calcite (CaCO₃); DFT (PBE); conventional cell volume (hexagonal axes, Z = 6) 381.4 Å³
LiAgAl₂Se₄ in I-42m, no. 121; DFT (PBEsol); conventional cell volume 372.7 Å³; number of atoms in the cell 16
Pt₅Sn₂Bi₄ in R-3m, no. 166; DFT-LDA; conventional cell volume (hexagonal axes, Z = 3) 746.1 Å³; volume per atom 22.61 Å³
Sr(OH)₂ in Pnma, no. 62; rVV10; conventional cell volume 235.8 Å³; number of formula units Z 4
NaCaLuF₆ in P3, no. 143; HSE06 hybrid DFT; conventional cell volume 108.5 Å³; number of formula units Z 1; volume per atom 12.06 Å³
Cs₂Cu₂HfSe₄ in C2, no. 5; DFT (PBEsol) (remark: doubtful: it relaxed to a cell whose proportions differ from the given one's by over 8%); conventional cell volume 985.3 Å³; number of formula units Z 4
SnTe in P6₃mc, no. 186; vdW-DF3-opt2; conventional cell volume 272.8 Å³; number of formula units Z 4; volume per atom 34.11 Å³
TiMo₃ in Cmmm, no. 65; DFT-LDA; conventional cell volume 121.2 Å³; number of formula units Z 2